TiY2Ge2 (P4/mbm) / r²SCAN / ΔH_f -0.8 eV/atom